Calculated properties

Calculations on Cr1 Fe3 Rh12 [No. 123] with HSE06 yield a calculated band gap of 0.0 eV.
Calculations on Co1 Ta1 Te3 [No. 11] with r2SCAN+rVV10 yield a states at the Fermi level per eV per atom of its element (Co 3d) of 0.66, a states at the Fermi level per eV per atom of its element (Ta 5d) of 0.47, a states at the Fermi level per eV per atom of its element (Te 5s) of 0.005 and a states at the Fermi level per eV per atom of its element (Te 5p) of 0.18.
With r2SCAN, we obtain for ordered BeSn0.5Ge0.5As2 [No. 82] ((001)-plane biaxial strain: +1%) a lowest optical phonon at the zone centre (negative if imaginary) of 93.25 cm⁻¹.
Calculations on Ni1 Pt3 Si8 [No. 221] with LDA yield a lowest optical phonon at the zone centre (negative if imaginary) of 81.46 cm⁻¹.
Calculations on MgSn(PO4)2 [C2/m] (at 600 K) with r2SCAN yield a lattice thermal conductivity (a) of 4.1 W/(m K), a lattice thermal conductivity (b) of 5.1 W/(m K) and a lattice thermal conductivity (c) of 2.8 W/(m K).
With HSE12+SOC, we obtain for La1 Rh1 [No. 11] a density of states within about 0.4 eV of the Fermi level of 0.316 states/eV per atom.
With r2SCAN, we obtain for Na3 P1 S4 [No. 31] an electron effective mass of 1.25 m_e.
Calculations on Ge1 Mg1 Zn1 [No. 62] with r2SCAN+rVV10 yield a magnetic moment of 0.0 μB/atom.